Task: estimate the r2SCAN result for Zn4PtRhGe2 (space group P-6m2, hexagonal).
Answer: nearest neighbours (Pt–Ge) 2.43 Å, nearest neighbours (Rh–Ge) 2.43 Å, nearest neighbours (Rh–Zn) 2.58 Å and nearest neighbours (Pt–Zn) 2.67 Å

Q: What does r2SCAN give for K2CaWO10P2 (space group C2, monoclinic)?
A: The density is 3.51 g/cm³, the energy above competing phases is 8 meV/atom and the cohesive energy is 5.56 eV/atom.

Task: estimate the DD-r2SCANH result for MgGa2SiO6 (space group R3).
Answer: theoretical band gap 7.2 eV

Q: What does r2SCAN give for AgAuRb2S2 (space group C2/m, monoclinic)?
A: The lowest optical phonon at the zone centre (negative if imaginary) is 32.07 cm⁻¹, the mean electronic relative permittivity is 4.007 and the long-wavelength refractive index (mean over directions) is 2.002.

Q: What does r2SCAN+D3(BJ) give for SnAuSb2 (110) (space group I-42d, tetragonal) (9.0 Å thick film)?
A: The surface ionization energy is 4.6 eV.

Task: estimate the HSE06 + spin-orbit coupling result for free carriers (electrons) in Cu2SrSiSe4 (space group I222, orthorhombic).
Answer: highest power factor over relaxation time (300 K) 2.5 ×10¹⁰ W/(m K² s), highest power factor over relaxation time (600 K) 12 ×10¹⁰ W/(m K² s) and highest power factor over relaxation time (900 K) 28 ×10¹⁰ W/(m K² s)

Task: estimate the r2SCAN result for HfAgNaF6 (space group P-31c, trigonal).
Answer: field gradient Vzz (Na) 0.46 ×10²¹ V/m², field gradient's asymmetry (Na) 0.00, quadrupole coupling size (Na) 1.16 MHz, highest NQR line (Na) 0.579 MHz, field gradient Vzz (Ag) 2.55 ×10²¹ V/m² and field gradient's asymmetry (Ag) 0.00

Task: estimate the N12 result for In3N2P (space group I-4m2, tetragonal).
Answer: volume 18 Å³/atom

Q: What does r2SCAN+rVV10 with HSE06 band edges give for Pna21 LiB3O5 (100)/I-42d CuGaS2 (110)?
A: The valence offset (film less substrate) is -4.16 eV and the conduction offset (film less substrate) is 2.07 eV.

Task: estimate the r2SCAN result for Zr3Al (space group Pm-3m).
Answer: energy of formation -0.3 eV/atom

Task: estimate the r2SCAN+rVV10 result for Sr2As3 (space group Pnna).
Answer: plasma frequency 3.06 eV, rms Fermi velocity 6.24 ×10⁵ m/s, resistivity times mean free path 34.0 ×10⁻¹⁶ Ω m², lowest plasma frequency 0.88 eV, highest plasma frequency 3.73 eV and resistivity times mean free path along best axis 23.5 ×10⁻¹⁶ Ω m²

Task: estimate the HSE06 result for CrTa4 (space group R-3m, rhombohedral).
Answer: lowest optical phonon at the zone centre (negative if imaginary) 123.6 cm⁻¹

Task: estimate the LDA result for As substituting for Si (site 3 of 9) in SnSi3 (space group P3m1) (1 in 27) (remark: doubtful: it includes the strain energy of another functional's geometry).
Answer: substitution energy 0.1 eV

Q: What does r2SCAN give for an interstitial S atom (S_i) in Zr4MgN5 (space group I4/m, tetragonal) (remark: with one N atom pushed out of its site)?
A: The volume that one added S atom takes up is 22.1 Å³.

Q: What does r2SCAN give for Al3Au2PtZr3 (space group P-62m, hexagonal)?
A: The field gradient Vzz (Zr) is -6.08 ×10²¹ V/m², the field gradient's asymmetry (Zr) is 0.86, the quadrupole coupling size (Zr) is 25.9 MHz, the highest NQR line (Zr) is 7.00 MHz, the field gradient Vzz (Al) is 0.77 ×10²¹ V/m² and the field gradient's asymmetry (Al) is 0.43.

Task: estimate the r2SCAN result for ZnCuRhTi (space group F-43m, cubic).
Answer: volume 14 Å³/atom

Task: estimate the r2SCAN with HSE06 band edges result for interstitial H in AgCu2PSe4 (space group I-42m).
Answer: transition level above valence band (+1/-1) 0.64 eV and transition level below conduction band (+1/-1) 0.61 eV

Task: estimate the r2SCAN+U result for PdNiLa2O6 (space group R-3, rhombohedral).
Answer: energy above hull 8 meV/atom and density 7.33 g/cm³

Task: estimate the r2SCAN+D4 result for AlLuH6 (space group R-3m, rhombohedral) (remark: doubtful).
Answer: hole mass (harmonic mean over directions) 0.463 m_e

Q: What does SCAN give for ZnHgRb2F6 (space group Fm-3m, cubic) (remark: doubtful: it includes the strain energy of another functional's geometry)?
A: The energy of formation is -2.5 eV/atom.

Task: estimate the r2SCAN+rVV10 shifted to the HSE06 gap result for AlPSe4 (space group I222).
Answer: theoretical onset above band gap 0.68 eV, onset of direct absorption at 10 per μm 3.68 eV, direct absorption at 589 nm 0.00 per μm and efficiency of an ideal solar cell 0.5 μm thick by direct absorption 5.8 %

Task: estimate the Meep, on r2SCAN result for Co3NiO6 (space group P2/m, monoclinic).
Answer: wire-grid extinction ratio at 365 nm 19.7 dB and wire-grid transmittance at 365 nm 65 %

Task: estimate the r2SCAN result for Mg8Sr3Na (space group R3m, rhombohedral).
Answer: colour CIELAB (L*) 91, colour CIELAB (a*) -2, colour CIELAB (b*) 10 and colour CIELAB (C*) 10

Q: What does r2SCAN give for YLaO3 (space group P-3m1, trigonal) (at 2.5 GPa)?
A: The lowest optical phonon at the zone centre (negative if imaginary) is 76.77 cm⁻¹, the mean lattice thermal conductivity at 300 K is 4.092 W/(m K), the lattice thermal conductivity across the c axis at 300 K is 4.113 W/(m K), the lattice thermal conductivity along the c axis at 300 K is 4.051 W/(m K) and the mean lattice thermal conductivity at 300 K with a single isotope of each element is 4.094 W/(m K).